According to HSE, H in an interstitial position paired with H in an interstitial position (H_i–H_i) in h-boron nitride (P6_3/mmc, #194) has a metastable ε(0/1+) − E_v of 0.10 eV, a metastable E_c − ε(0/1+) of 5.45 eV, a metastable ε(2-/1-) − E_v of 3.98 eV and a metastable E_c − ε(2-/1-) of 1.58 eV. At the r²SCAN shifted to the HSE06 gap level, Sr3Th3PuN8 (R-3m, #166) shows a refractive index in the long-wavelength limit of 2.47, an optical permittivity ε_opt of 6.09, a n(589 nm) of 2.67, a long-wavelength Δn of 0.262, a 589 nm birefringence of 0.369 and a direct-transition absorption onset at α = 1 × 10⁴ cm⁻¹ of 2.42 eV. According to TASK, LiRhSe2 (R3m) has a CBM effective mass of 0.55 m_0. According to r²SCAN + SOC, 2-manganese tetraphosphide (remark: The undoped crystal's own electrons and holes change the coefficient by 10 μV/K or more up to 10¹⁸ per cm³ at 600 K and up to 10²⁰ at 900 K, and the second set's often at heavier doping and lower temperature too. Those values, of which some even have their sign reversed, hang on the gap, and on giving electrons and holes the same relaxation time. r2SCAN usually makes a gap too narrow. HSE06 gives these bands a gap of 1.52 eV) has a Seebeck coefficient S of the undoped material in its most conductive direction at 300 K of -149 μV/K, a Seebeck coefficient S of the undoped material in its most conductive direction at 600 K of -173 μV/K, a Seebeck coefficient S of the undoped material in its most conductive direction at 900 K of -160 μV/K, a S (undoped, second-best conducting axis, 300 K) of -412 μV/K, a S (undoped, second-best conducting axis, 600 K) of -269 μV/K and a S (undoped, second-best conducting axis, 900 K) of -145 μV/K.